Simulation summary

crystal, space group, system, method, remark, result
Zr4O5N2, I4cm, at 300 K, r²SCAN, -, phonon frequency below which 50% of the heat is carried 57 cm⁻¹; phonon frequency below which 90% of the heat is carried 165 cm⁻¹
tetragonal PaCoPN, #129, -, r²SCAN, -, magnetic moment 0.16 Bohr magnetons per atom
monoclinic K3PmAc2S6, #12, -, r2SCAN+rVV10, -, energy separation ΔE to the next valence band 0.00 eV
monoclinic Na2Pb3NpSe6, #12, -, r2SCAN+rVV10, -, cohesive energy per atom 3.83 eV per atom; ρ 6.98 g/cc; formation energy E_f calculated with spin–orbit coupling (SOC) -1.048 eV per atom
Cs3Pr2PmS6, C2/m, "Cs on Pr's site, in the growth that favours it most", r2SCAN+rVV10 with HSE06 band edges, further charges may be stable, E_form at the VBM (q = -1) 3.67 eV; E_form at the VBM (q = -2) 4.77 eV
rhombohedral KScTeSe, #160, -, r2SCAN+rVV10, -, rms thermal displacement of K atoms parallel to c at 298 K 0.119 Å; root-mean-square displacement of potassium perpendicular to the c axis at 298 K 0.133 Å; rms thermal displacement of Sc atoms parallel to c at 298 K 0.105 Å; root-mean-square displacement of scandium perpendicular to the c axis at 298 K 0.098 Å; rms thermal displacement of Te atoms parallel to c at 298 K 0.095 Å; root-mean-square displacement of tellurium perpendicular to the c axis at 298 K 0.097 Å
Y3TaO7, C2221, holes, HSE06 + spin-orbit coupling, -, Seebeck coefficient α for a doping density of 1e+18/cm³ at 600 K 689 uV/K; Seebeck coefficient α for a doping density of 1e+19/cm³ at 600 K 491 uV/K; Seebeck coefficient α for a doping density of 1e+20/cm³ at 600 K 297 uV/K; Seebeck coefficient α for a doping density of 1e+21/cm³ at 600 K 132 uV/K
tetragonal CuBe2AlSe4, #82, temperature: 300, "Boltzmann equation in PET-MAD, on a structure that the potential relaxed and DFT didn't", -, "relative coherence contribution to the lattice thermal conductivity at 300 K (BTE, machine-learned potential) 0.77 %; MLIP-BTE ratio of four-phonon to total scattering for heat-conducting modes at T = 300 K 10.7 %; thermal-conductivity-weighted median phonon mean free path at 300 K from the BTE with a machine-learning interatomic potential 230.1 nm; lattice contribution to the a-axis thermal conductivity at 300 K (MLFF + BTE) 12.98 W m⁻¹ K⁻¹; MLIP-BTE κl ∥ b at 300 K 12.98 W m⁻¹ K⁻¹; c-axis κ_lat at 300 K from Boltzmann transport with a machine-learned force field 11.61 W m⁻¹ K⁻¹"
TiGeSi, Cmcm, -, r²SCAN, -, ⟨ε2^inter⟩ (800–2500 nm) 27
rhombohedral MgFe2SnO6, #146, -, r2SCAN+U, -, C15 -1.7 GPa
BiScS3, P21/m, "(10-2) surface, ending in S (out of ScS) over BiS, Sc (out of ScS) and S, from the bulk band edges", HSE06, -, surface ionization potential 6.34 eV
amorphous La13.5Ti13.1Al10.8O62.6, -, -, r2SCAN with HSE06's shift, a learned potential made the glass, calculated optical band gap (Tauc) 4.560 eV; refractive index (633 nm) 2.042